Computed values

r2SCAN+rVV10 run on CuPd(110)/HfSiO4(100) stack finished: interlayer distance at the interface = 1.84 angstrom
r²SCAN run on HfZrTiRh in Imm2 finished: size of the spin moment per titanium atom with spin-orbit interaction included = 0.65 μ_B
GGA-PBEsol run on GeSi7 in P3m1 finished: calculated Eg (direct) = 0.791 eV
r²SCAN run on La2Co2Ga in Immm finished: formation energy = -0.16 eV per atom
HSE06+SOC run on junction between Si and Ge0.21875Si0.78125, strained to Si0.5Ge0.5 (001) finished: conduction-band edge of Ge0.21875Si0.78125 above that of Si = 0.180 eV, valence-band edge of Si above that of Ge0.21875Si0.78125 = -0.103 eV, calculated Eg(Si) = 0.793 eV, calculated Eg(Si0.78125Ge0.21875) = 0.870 eV
r2SCAN+rVV10 run on c-BN(110) grown on orthorhombic AlGaN2(100) [wurtzite (11-20)] finished: interfacial work of separation = 1.26 J m-2, smallest cross-interface atomic separation = 1.45 angstrom, interface dipole = 0.980 eV
DFT-LDA run on Pt3Ag5 in P4/mmm, neutral Ag vacancy (site 1 of 3), 32-atom cell (remark: doubtful) finished: density of states within about 0.4 eV of the Fermi energy = 0.754 states/eV per atom
vdW-DF3-opt1 run on LaCaCu2Ga2 in P-3m1 finished: atomic volume = 20.7 Å³/atom
r²SCAN run on CaLaNi2Si4 in Amm2 finished: formation energy = -0.71 eV per atom
r2SCAN+rVV10 run on Cs3Na2Br5 in Immm finished: electron effective mass mn* (density of states) = 0.37 m₀, effective density of states in the conduction band at 300 K = 5.7e+18 cm^-3, E_CB2 − E_CB1 = 0.63 eV, effective hole mass = 3.1 m₀, hole density-of-states effective mass = 2.7 m₀, valence-band effective DOS at 300 K = 1.1e+20 cm^-3
r²SCAN run on baddeleyite (ZrO2), C–Ga complex (C_O–Ga_Zr) (remark: the host may rearrange around C_O(+4)) finished: binding energy of the complex ((C_O–Ga_Zr)••• formed from C_O•••• + Ga_Zr′, positive if bound) = 2.86 eV
GGA-PBEsol run on TiSiC2 in Pmn21 (remark: without LO-TO splitting) finished: highest-frequency Γ mode without LO–TO splitting = 759 cm^-1
r2SCAN+rVV10 run on ZnSb2 in P21/c finished: E_above_hull = 0.0 meV per atom, cohesive energy of the solid = 2.48 eV per atom, mass density = 5.61 g/cm^3, ΔHf (incl. SOC) = -0.055 eV per atom
PET-MAD-S 1.6 (machine-learned potential) run on BaSrF2 in R-3m finished: formation energy = -3.13 eV per atom
r2SCAN+rVV10 with HSE06 band edges run on C14H14BrNO5 in P21, vacancy on the Br sublattice (V_Br) finished: number of singly occupied orbitals in the 0 charge state = 1
TM run on RhCo5 in P4/mmm, cell parameters taken from RhCu5 finished: density of states within about 0.2 eV of the Fermi energy = 1.054 states/eV per atom, spin polarization P close to the Fermi level = -62.19 %, maximum site-projected spin moment = 1.873 μ_B